DFT results

Task: estimate the SevenNet-0 (machine-learned potential) result for Ba2CuO2Se (P4/mmm).
Answer: cell volume 125.8 Å³, number of formula units Z 1 and volume per atom 20.96 Å³